First-principles data

| crystal | symmetry | method | result |
|---|---|---|---|
| LaInSb2Te6 | Imm2 | HSE | cell volume (20 atoms) 669.4 Å³; volume per atom 33.47 Å³ |
| Sc8VCu2 | C2/m | GGA-PBEsol | cell volume 444.2 Å³; number of atoms in the cell 22 |
| La3SeS2 | #164 | GAM | conventional cell volume 167.1 Å³; number of formula units Z 1 |
| Li2TiF6 | P-31m | WC | cell volume 92.24 Å³; number of formula units Z 1; volume per atom 10.25 Å³ |
| Al4PSb3 | Pmm2 | GGA-PBE | cell volume V 221.8 Å³; number of formula units Z 1 |
| Pd5Pt | #189 | GGA-PBEsol | cell volume (6 atoms) 88.07 Å³ |
| Sb3Te3O | #176 | SG4 | cell volume (Z = 2) 407.1 Å³ |
| CoOsF6 | #148 | GGA-PBEsol | unit cell volume (hexagonal axes) 318.0 Å³; number of formula units Z 3; volume per atom 13.25 Å³ |
| Rb2PdGeO4 | #2 | r²SCAN | unit-cell volume 275.4 Å³; number of formula units Z 2 |
| CsNO2 | #152 | r²SCAN+rVV10 | unit cell volume (12 atoms) 230.0 Å³; volume per atom 19.17 Å³ |
| TiPtSe4 | #10 | r²SCAN+D3(BJ) | volume of the unit cell 131.5 Å³; number of atoms in the cell 6 |
| ScTaOs2 | #123 | r²SCAN | unit-cell volume 64.88 Å³; number of formula units Z 1 |
| SrPd2AsP3 | #44 | GGA-PBEsol | volume of the unit cell 277.9 Å³; number of formula units Z 2 |
| Ba2Ca2As2O | #139 | r²SCAN | volume of the conventional unit cell (Z = 2) 377.4 Å³ |
| Mg3Ga2Se6 | #146 | r²SCAN+U | unit cell volume (hexagonal axes, Z = 3) 875.8 Å³ |
| Y4MnCuTi2O12 | #2 | GGA-PBE | cell volume V (Z = 1) 233.6 Å³ |
| ZrSiC2 | R3m | r²SCAN | cell volume V (hexagonal axes) 160.2 Å³; number of formula units Z 3 |
| Al3Ga2NPAs3 | #8 | GFN1-xTB (tight binding) | cell volume 399.0 Å³; number of atoms in the cell 20 |
| Cs2Al2SeS3 | #6 | r²SCAN | volume of the unit cell 284.4 Å³; number of formula units Z 1 |
| WNbS4 | #187 | PBE+D3(BJ) | volume of the unit cell (6 atoms) 107.9 Å³ |
| Sc6Cu5Au | #65 | r²SCAN | volume of the unit cell 417.1 Å³; number of formula units Z 2; volume per atom 17.38 Å³ |
| Ta2WPtGe4 | #6 | GGA-PBE | cell volume V 131.9 Å³; number of formula units Z 1 |
| Mg2OsH6 | #225 | PET-OMat-S (machine-learned potential) | volume of the conventional unit cell 297.9 Å³; number of atoms in the cell 36 |
| Ta2WCu | P4/mmm | r²SCAN+SOC | cell volume (4 atoms) 63.75 Å³ |